RPBE predicts that Ti2TaNbO8 in Immm, No. 71 (remark: doubtful) has a unit cell volume of 278.9 Å³ and a number of formula units Z of 2.